{"compound": "La4Th", "space_group": "R-3m", "method": "r²SCAN+rVV10", "mass per unit volume [g cm⁻³]": 7.57, "energy relative to competing phases [meV/atom]": 18, "cohesive energy [eV atom⁻¹]": 4.64, "DOS at E_F [per eV per atom]": 1.62}
{"compound": "KNa2Bi", "space_group": "Fm-3m", "method": "r²SCAN+rVV10", "mass per unit volume [g cm⁻³]": 4.10, "cohesive energy [eV atom⁻¹]": 1.96}
{"compound": "NaAg2Ca3O6", "space_group": "Cm", "method": "the learned potential PET-MAD, at its own relaxed structure and not DFT's", "volume V after geometry optimisation with a machine-learned force field [A^3/atom]": 13.44, "MLIP formation energy (MLIP-relaxed structures) [eV atom⁻¹]": -1.880, "ΔE_MLIP vs. competing phases (all phases MLIP-relaxed) [meV/atom]": 48}
{"compound": "trigonal Be4 N4 U1", "space_group": "P-3m1", "method": "r2SCAN", "average volume per atom [A^3/atom]": 8.5}